* hexagonal Sr2BrCl2I (space group #187): r²SCAN unit cell volume 265.9 Å³, number of formula units Z 1
* trigonal Cu2TeF6 (space group #162): GGA-PBEsol unit cell volume 120.3 Å³, number of atoms in the cell 9
* monoclinic Al2NAs (space group #8): GGA-PBEsol unit cell volume (24 atoms) 377.1 Å³
* cubic TaMoNiAl (space group #216): SOGGA11 unit cell volume 242.7 Å³, number of formula units Z 4